Computed values

At the r2SCAN+rVV10 level, Sr2LaInSe4 in P2/m shows a shear modulus of 24.3 GPa, a Young's modulus of 61.8 GPa, a Poisson ratio of 0.27, a density of 5.08 g/cm³, a hydrostatic bulk modulus of 45.3 GPa and a universal anisotropy index of 1.5. According to r²SCAN, Ca2IrAl3 in P6_3/mmc has a shear modulus of 60.2 GPa, a Young's modulus of 146 GPa, a Poisson ratio of 0.21, a density of 5.01 g/cm³, a hydrostatic bulk modulus of 82.2 GPa and a universal anisotropy index of 0.13. At the r2SCAN+rVV10 level, RhCd12As23 in P1 shows a shear modulus of 20 GPa and a Young's modulus of 52 GPa. At the r²SCAN level, ZrSnO4 in C2/c shows a shear modulus of 88.9 GPa, a Young's modulus of 233 GPa, a Poisson ratio of 0.31, a density of 6.61 g/cm³, a hydrostatic bulk modulus of 199 GPa and a universal anisotropy index of 0.69. According to r²SCAN, LuY7O12 in I2_12_12_1 has a shear modulus of 67.1 GPa, a Young's modulus of 175 GPa, a Poisson ratio of 0.31, a density of 5.55 g/cm³, a hydrostatic bulk modulus of 151 GPa and a universal anisotropy index of 0.10. At the r²SCAN level, Ba6Rh2PdAg in R3 shows a shear modulus of 8.2 GPa, a Young's modulus of 22.0 GPa, a Poisson ratio of 0.35, a density of 5.23 g/cm³, a hydrostatic bulk modulus of 23.7 GPa and a universal anisotropy index of 0.23. At the r²SCAN level, CaSc2Pd4Ge4 in Immm shows a shear modulus of 63.8 GPa, a Young's modulus of 163 GPa, a Poisson ratio of 0.28, a density of 7.25 g/cm³, a hydrostatic bulk modulus of 121 GPa and a universal anisotropy index of 0.12. At the r²SCAN level, Hf3Ni7 in P-1 shows a shear modulus of 56.0 GPa, a Young's modulus of 153 GPa, a Poisson ratio of 0.37, a density of 11.8 g/cm³, a hydrostatic bulk modulus of 189 GPa and a universal anisotropy index of 1.4. According to r2SCAN+rVV10, La2IrTe in R-3m has a shear modulus of 31.0 GPa, a Young's modulus of 81.1 GPa, a Poisson ratio of 0.31, a density of 8.30 g/cm³, a hydrostatic bulk modulus of 70.3 GPa and a universal anisotropy index of 0.51. According to r²SCAN, AlI3 in C2/m has a shear modulus of 3 GPa and a Young's modulus of 6 GPa. At the r²SCAN level, ScPt5Sb in P4/mmm shows a shear modulus of 74.4 GPa, a Young's modulus of 198 GPa, a Poisson ratio of 0.33, a density of 15.7 g/cm³, a hydrostatic bulk modulus of 193 GPa and a universal anisotropy index of 0.30. According to r²SCAN, Pd3Ag4Bi in I4/mmm has a shear modulus of 25.6 GPa, a Young's modulus of 71.3 GPa, a Poisson ratio of 0.39, a density of 11.3 g/cm³, a hydrostatic bulk modulus of 112 GPa and a universal anisotropy index of 0.77.